Computed values

1. wurtzite AlN (P63mc), Si on Al's site: PBE0 metastable acceptor ionization energy (0/-) 5.77 eV
2. h-BN (P63/mmc), C on B's site next to interstitial H: HSE metastable (2+/+) thermodynamic transition level above the valence band edge 2.31 eV, metastable (2+/+) thermodynamic transition level below the conduction band edge 3.24 eV, metastable (+/0) thermodynamic transition level above the valence band edge 0.35 eV, metastable donor ionization energy (+/0) 5.21 eV